Simulation summary

At the CHGNet 0.3.0 (machine-learned potential) level, MgZnO₂ [#123] shows a unit cell volume of 39.59 Å³, a number of formula units Z of 1 and a volume per atom of 9.897 Å³.
According to PBEsol, LaYScAlO₆ [#146] has a cell volume V (hexagonal axes) of 368.0 Å³ and a number of formula units Z of 3.
At the PET-OMat-S (machine-learned potential) level, AgCoCu₂Al₆ [#156] shows a volume of the unit cell of 152.7 Å³ and a number of atoms in the cell of 10.
According to PBEsol, TiNbO₄ [#31] has a conventional cell volume (12 atoms) of 132.1 Å³.
According to r2SCAN+rVV10, Ra₂SrTe₆ [#97] has a cell volume V of 1406 Å³, a number of atoms in the cell of 36 and a volume per atom of 39.06 Å³.
At the r2SCAN+U level, Sr₃MnAsF₅ [#160] shows a unit-cell volume (hexagonal axes) of 551.7 Å³ and a number of atoms in the cell of 30.
According to PET-MAD-S 1.6 (machine-learned potential), ScInBN₃ [#156] has a volume of the unit cell of 59.24 Å³, a number of atoms in the cell of 6 and a volume per atom of 9.874 Å³.
At the r²SCAN level, Ni₆Ge₂Si [#189] shows a unit cell volume of 103.9 Å³ and a number of atoms in the cell of 9.
At the SG4 level, InGa₂Sb₃ [#119] shows a unit cell volume (12 atoms) of 364.4 Å³ and a volume per atom of 30.37 Å³.
According to r2SCAN+rVV10, CuV₂Te₄ [#12] has a volume of the unit cell of 325.6 Å³, a number of atoms in the cell of 14 and a volume per atom of 23.26 Å³.
At the AM05 level, Mn₃Sn [#194] shows a unit cell volume (8 atoms) of 105.7 Å³ and a volume per atom of 13.21 Å³.
At the PBEsol level, Ni2Co3Cu3Al2 [Pm] shows a conventional cell volume (10 atoms) of 114.0 Å³.
According to mBEEF, Cs₂FeCdC₆N₆ [#225] has a cell volume of 1254 Å³ and a number of formula units Z of 4.
At the WC level, CSi₃ [#51] shows a unit cell volume (Z = 2) of 122.7 Å³ and a volume per atom of 15.34 Å³.
At the PET-OMat-S (machine-learned potential) level, CuNi₇C₂ [#123] shows a unit-cell volume (10 atoms) of 104.2 Å³.
According to PBEsol, CaBi2ZrO6 [R3] has a unit cell volume (hexagonal axes, Z = 3) of 443.7 Å³ and a volume per atom of 14.79 Å³.
At the r²SCAN level, Li₂CdSTe [#156] shows a unit cell volume of 112.5 Å³ and a number of formula units Z of 1.
At the r2SCAN+SOC level, Au2GeSe2Te [Imm2] shows a cell volume V (Z = 2) of 322.4 Å³ and a volume per atom of 26.86 Å³.
At the PET-OMat-S (machine-learned potential) level, Ta3Si4As2 [C222] shows a unit cell volume of 277.8 Å³, a number of formula units Z of 2 and a volume per atom of 15.43 Å³.
According to PBEsol, TiRh2B4 [Immm] has a unit cell volume of 128.1 Å³ and a number of formula units Z of 2.
At the SevenNet-l3i5 (machine-learned potential) level, GaAlAsSb [R3m] shows a volume of the unit cell (hexagonal axes) of 326.0 Å³ and a number of atoms in the cell of 12.
At the r²SCAN level, Os3Ge [P63/mmc] shows a volume of the unit cell (Z = 2) of 113.6 Å³ and a volume per atom of 14.20 Å³.
At the r2SCAN+rVV10 level, YCu₅S₄ [#2] shows a unit cell volume (20 atoms) of 332.6 Å³.
At the PBEsol level, MgPd5Te [P4/mmm] shows a conventional cell volume of 116.0 Å³ and a number of atoms in the cell of 7.